Simulation summary

| crystal | symmetry | theory | remark | result |
|---|---|---|---|---|
| Sc₂SiO₅ | I4₁/amd, No. 141 | DFT-PBEsol | - | conventional cell volume (Z = 4) 395.0 Å³ |
| Pt₇PdGeSi₇ | Pm, No. 6 | DFT-PBEsol | - | conventional cell volume 240.2 Å³; number of atoms in the cell 16 |
| Ba₂MgAlBO₆ | R3m, No. 160 | DFT (r2SCAN) | - | conventional cell volume (hexagonal axes, 33 atoms) 442.4 Å³ |
| BaGeO₃ | P-1, No. 2 | r2SCAN+rVV10 | - | conventional cell volume 507.9 Å³; number of formula units Z 6 |
| Cs₂HgSn₃Se₈ | P2₁2₁2₁, No. 19 | BLYP | it relaxed far from the starting structure | conventional cell volume 2475 Å³; number of atoms in the cell 56 |
| La2NiMnO6 | P-1 | PBE0 | - | conventional cell volume 365.4 Å³; number of formula units Z 3; volume per atom 12.18 Å³ |
| ZrHf2SSe5 | P3m1 | HSE06+D3(BJ) | - | conventional cell volume (9 atoms) 209.6 Å³ |
| ZnIn₂Te₄ | I-4, No. 82 | optB86b-vdW | - | conventional cell volume 471.2 Å³; number of formula units Z 2; volume per atom 33.66 Å³ |
| LiLaNpO₅ | C2/c, No. 15 | DFT (r2SCAN) | - | conventional cell volume (32 atoms) 469.1 Å³ |
| TiNbC₂ | R-3m, No. 166 | DFT (LDA) | - | conventional cell volume (hexagonal axes, Z = 3) 124.2 Å³ |
| InGa₂AlAs₄ | R3m, No. 160 | DFT (LDA) | - | conventional cell volume (hexagonal axes) 565.8 Å³; number of formula units Z 3 |
| zinc blende AlAs | - | DFT (r2SCAN) | - | conventional cell volume (8 atoms) 182.9 Å³ |